Simulation summary

In experiments on FeMn2SbO6 (ilmenite type, R-3), the density is 5.63 g/cm³.
Q: What does r2SCAN+U give for FeMn₂SbO₆ (P2₁/c)?
A: The shear modulus is 85.8 GPa, the Young's modulus is 223 GPa, the Poisson ratio is 0.30, the density is 5.88 g/cm³, the hydrostatic bulk modulus is 185 GPa and the universal anisotropy index is 0.04.

Q: What does r²SCAN give for SnB6 (P-3m1)?
A: The shear modulus is 64 GPa and the Young's modulus is 159 GPa.